First-principles data

Q: What does DFT (r2SCAN) give for YTiRuO6 (P312)?
A: The net magnetic moment is 0.00 μB/formula unit.